Simulation summary

crystal  space group  method  E above hull [meV/atom]  cohesive energy (E_coh) [eV atom⁻¹]  Fermi-level density of states [per eV per atom]  bare electronic specific heat coefficient γ [mJ/(mol K²)]  density [g/cm^3]  heat of formation with spin-orbit effects included [eV atom⁻¹]
YAu2Sb  I4/mmm  r²SCAN  128  4.03  0.35  3.28  11.51  -0.648
CaHfNbIr2  I-4m2  r²SCAN  8  6.52  0.53  6.25  10.89  -0.700